crystal  space group  method  result
Sr<sub>2</sub>NiMnO<sub>6</sub>  P-3m1  r2SCAN  conventional cell volume 121.1 Å³; number of atoms in the cell 10
CO<sub>2</sub>  P3<sub>1</sub>21  PBE  unit cell volume (9 atoms) 66.22 Å³
MgZnSbI  P3m1  PBE+D3  unit-cell volume (Z = 1) 136.5 Å³
K<sub>2</sub>CePuO<sub>6</sub>  Fm-3m  r2SCAN  volume of the unit cell 633.6 Å³; number of formula units Z 4
NbC  P63/mmc  PW91  unit cell volume (4 atoms) 45.03 Å³
HfZr<sub>2</sub>NbO<sub>8</sub>  R-3m  MACE-MPA-0 (machine-learned potential)  volume of the unit cell (hexagonal axes, Z = 3) 398.2 Å³
Ag<sub>3</sub>HF<sub>2</sub>  P-3m1  MS0  cell volume (Z = 1) 78.23 Å³
YAl<sub>7</sub>N<sub>8</sub>  Cm  r2SCAN  volume of the conventional unit cell (Z = 2) 361.0 Å³
cubic AlN  F-43m  HSE06  cell volume V (Z = 4) 83.13 Å³
MgTa2Pt2Sn  P-4m2  r2SCAN  volume of the conventional unit cell 118.5 Å³; number of atoms in the cell 6
Zn<sub>3</sub>CdS<sub>4</sub>  P-43m  PBEsol  volume of the conventional unit cell 167.1 Å³; number of formula units Z 1; volume per atom 20.89 Å³
Sc4Hf3O12  R3  r2SCAN  cell volume V (hexagonal axes) 657.2 Å³; number of atoms in the cell 57; volume per atom 11.53 Å³